Computed values

Calculations on SiC [Pbam] with HSEsol yield a calculated least direct gap of 3.70 eV, a density of 3.21 g/cm³ and an energy above competing phases of 60 meV/atom. In experiments on SiC (cubic, F-43m), the smallest direct gap is 6.0 eV (300 K). In experiments on SiC (hexagonal, P63mc), the density is 3.2 g/cm³ (300 K).
With r²SCAN+U, we obtain for triclinic Mn2 Nb1 Ni3 O24 P6 [P1, No. 1] a bulk over shear modulus of 2.49, a longitudinal sound speed of 6.75 km/s, a transverse sound speed of 3.45 km/s, a mean sound speed of 3.87 km/s, a Debye temperature of 502 K and a minimum lattice thermal conductivity of 1.4 W/(m K).
Calculations on tetragonal Ac4 La1 N5 [I4, No. 79] with r²SCAN shifted to the HSE06 gap yield a refractive index at 589 nm (across c) of 2.87 and a refractive index at 589 nm (along c) of 2.81.
With r²SCAN+rVV10, we obtain for orthorhombic As3 Bi1 Ga4 [Amm2, No. 38] a mean phonon frequency (Ga) of 169 cm-1, a mean phonon frequency (Bi) of 99 cm-1 and a mean phonon frequency (As) of 176 cm-1.
Calculations on tetragonal Cu2 Nb1 Ni1 [P4mm, No. 99] (constrained to the MoNiCu2 lattice) with r²SCAN-L yield a density of states within about 0.2 eV of the Fermi level of 0.637 states/eV per atom and a mean Fermi velocity of 4.229 10⁵ m/s.
Calculations on holes in Cs2Li2GeO4 [P-1] with HSE06 with spin–orbit coupling (remark: The holes are so heavy that they may hop rather than move in bands, which the calculation assumes) yield a highest power factor over relaxation time (300 K) of 7.4 ×10¹⁰ W/(m K² s), a highest power factor over relaxation time (600 K) of 9.2 ×10¹⁰ W/(m K² s) and a highest power factor over relaxation time (900 K) of 9.4 ×10¹⁰ W/(m K² s).
Calculations on tetragonal Pt1 Si1 [P4/nmm, No. 129] with r²SCAN yield a lowest optical phonon at the zone centre (negative if imaginary) of 98.72 cm⁻¹.
Calculations on Bi2O2Se [I4/mmm] (-1.5% biaxial strain in the (110) plane) with HSE yield a calculated band gap of 1.16 eV.
With r²SCAN, we obtain for hexagonal Pr7 Pt3 [P63mc, No. 186] a density of 8.80 g/cm³, an energy above competing phases of -11 meV/atom and a states at Fermi level of 1.02 per eV per atom.
With Boltzmann equation in r²SCAN, we obtain for trigonal Cd7 Mg1 O8 [P3m1, No. 156] a ratio of the best direction's lattice thermal conductivity to the worst's at 300 K by the Boltzmann equation in r2SCAN of 1.37, a lattice thermal conductivity in its worst direction at 300 K by the Boltzmann equation in r2SCAN of 5.65 W/(m K), a mean width of the phonons, as a share of their frequency, at 300 K by the Boltzmann equation in r2SCAN of 1.52 %, a mean lattice thermal conductivity at 300 K by the Boltzmann equation in r2SCAN of 6.35 W/(m K) and a mean lattice thermal conductivity in r2SCAN at 300 K in grains of 50 nm of 3.6 W/(m K).
Calculations on trigonal Al1 In1 P2 [P3m1, No. 156] (biaxially strained by +3% in the (0001) plane) with r²SCAN yield a volume of 24.1 Å³/atom.
With SCAN, we obtain for rhombohedral Cl2 H1 La1 [R3m, No. 160] (remark: doubtful: it includes the strain energy of another functional's geometry) a formation energy of -2.13 eV/atom.
With r²SCAN+U, we obtain for NaPuW2O8 [I-4] a field gradient Vzz (Na) of -0.31 ×10²¹ V/m², a field gradient's asymmetry (Na) of 0.05, a quadrupole coupling size (Na) of 0.783 MHz and a highest NQR line (Na) of 0.392 MHz.
With r²SCAN, we obtain for double perovskite Ca2MgWO6 an elastic constant (C46) of 0.6 GPa.
With HSE06 with spin–orbit coupling, we obtain for holes in AuN2Te [P-1] a highest power factor over relaxation time (300 K) of 6.9 ×10¹⁰ W/(m K² s), a highest power factor over relaxation time (600 K) of 13 ×10¹⁰ W/(m K² s) and a highest power factor over relaxation time (900 K) of 19 ×10¹⁰ W/(m K² s).
Calculations on monoclinic Nb1 O4 Tb1 [C2/c, No. 15] with r²SCAN yield a strongest infrared line of 587 cm-1, a strongest infrared line's intensity of 1553 km/mol, a total infrared intensity of 6460 km/mol and a highest polar longitudinal frequency of 843 cm-1.
Calculations on tetragonal Ga3 Pd4 Sb1 Sr2 [P-4m2, No. 115] with r²SCAN yield a mean Bader charge (Sr) of 1.42 e, a mean Bader charge (Pd) of -0.85 e, a mean Bader charge (Ga) of 0.21 e and a mean Bader charge (Sb) of -0.08 e.
Calculations on Tl2GeBr4 [C2/m] with r²SCAN+rVV10 yield an energy above hull of 27 meV/atom, a cohesive energy of 2.88 eV/atom, a density of 6.15 g/cm³ and a formation energy with spin-orbit coupling of -0.729 eV/atom.
Calculations on Sc3Mg3PdGe2 [P-62m] with r²SCAN yield a nearest neighbours (Mg–Pd) of 2.66 Å, a nearest neighbours (Mg–Ge) of 2.70 Å and a nearest neighbours (Sc–Ge) of 2.92 Å.
With r²SCAN+U, we obtain for tetragonal K2 Ni1 O10 P2 W1 [P41212, No. 92] a bulk modulus of 81 GPa.
With r²SCAN+rVV10 shifted to the HSE06 gap, we obtain for monoclinic Ag1 Cu1 Te3 Ti1 [C2/m, No. 12] a calculated onset above band gap of 0.18 eV, an onset of direct absorption at 10 per μm of 0.91 eV, a direct absorption at 589 nm of 37 per μm and an efficiency of an ideal solar cell 0.5 μm thick by direct absorption of 14.9 %.
Calculations on the (100) surface plane of monoclinic Ag2 Pt1 [P2/m, No. 10] (slab thickness = 13.9 Å) with r²SCAN+SOC yield a density of states within about 0.2 eV of the Fermi level of 0.410 states/eV per atom.
Calculations on Be on B's site in PbB4O7 [Pmn21] (site 4b at 0.25 0.82 0.97) with r²SCAN with HSE06 band edges (remark: further charges may be stable) yield a zero phonon line (electron capture at charge 0) of 4.78 eV, a relaxation energy (electron capture at charge 0) of 1.20 eV, a mean phonon energy (electron capture at charge 0) of 94 meV, a classical barrier to nonradiative capture (electron capture at charge 0) of 2.67 eV, an emission peak if radiative (electron capture at charge 0) of 3.58 eV and an emission width at 300 K (electron capture at charge 0) of 0.81 eV.
With G0W0+BSE, we obtain for hexagonal Mg1 O1 [P63/m, No. 176] a binding energy of the lowest direct exciton of 0.996 eV and a refractive index at 589 nm with excitons of 1.596. In experiments on Mg1 O1 (Fm-3m), the exciton binding energy is 0.089 eV and the refractive index is 1.71 (at 2000 nm).
With r²SCAN, we obtain for monoclinic I1 Na2 O6 Y1 [P21/c, No. 14] a volume of 12.5 Å³/atom.
Calculations on orthorhombic Au2 V1 [Cmcm, No. 63] (uniaxial [100] strain of -4.5%) with r²SCAN yield a density of states within about 0.4 eV of the Fermi level of 0.645 states/eV per atom and a largest spin moment on one atom of 2.101 μB.
Calculations on Sr3ZnTa2O9 [P-3m1] with r²SCAN shifted to the HSE06 gap yield a refractive index at long wavelengths of 2.00, an electronic permittivity of 4.00, a refractive index at 589 nm of 2.04, a birefringence at long wavelengths of 0.013, a birefringence at 589 nm of 0.014 and a Abbe number of 38.
With r²SCAN+rVV10, we obtain for triclinic C8H8Cl2O4S [P-1, No. 2] a nearest neighbours (H–O) of 1.01 Å, a nearest neighbours (C–H) of 1.09 Å, a nearest neighbours (C–O) of 1.19 Å, a nearest neighbours (C–C) of 1.51 Å, a nearest neighbours (C–Cl) of 1.75 Å and a nearest neighbours (C–S) of 1.81 Å.
With r²SCAN, we obtain for tetragonal In1 La2 Ni4 Sn3 [P-4m2, No. 115] an interband ε2 (3 eV) of 8.9 and an interband ε2 (5 eV) of 7.6.
Calculations on monoclinic La1 Ni2 Y2 [C2/c, No. 15] with r²SCAN yield a resistivity times mean free path along worst axis of 30.1 ×10⁻¹⁶ Ω m².
Calculations on tetragonal Al4 Ba1 [I4/mmm, No. 139] with SCAN yield a volume of 23.4 Å³/atom.
Calculations on orthorhombic Mn1 Ni3 Sb3 Ti2 [Amm2, No. 38] with r²SCAN yield a calculated band gap of 0.00 eV.